1. CaCdO$_4$Zn$_2$ (P3m1): DFT-PBEsol volume of the conventional unit cell (8 atoms) 113.8 Å³